First-principles data

Ba<sub>2</sub>GeSb<sub>4</sub>S<sub>10</sub> (P4<sub>2</sub>/mbc, No. 135)
functional: r²SCAN+rVV10
net magnetic moment: 0.00 μB/formula unit

NiSr<sub>2</sub>AsO<sub>6</sub> (Fm-3m, No. 225)
functional: PBE+U
net moment: 0.00 μB per formula unit